* Cs2RbTlBi2 (Ibam): r2SCAN meta-GGA r2SCAN gap without SOC 0.42 eV
* armstrongite (CaZrSi₆O₁₅·2H₂O): r2SCAN meta-GGA r2SCAN gap without SOC 5.59 eV
* Li₂ZnSiO₄ (Pmn2₁): r2SCAN meta-GGA r2SCAN gap without SOC 4.63 eV
* SrLa₂WO₇ (P2₁/c): r2SCAN meta-GGA r2SCAN gap without SOC 3.48 eV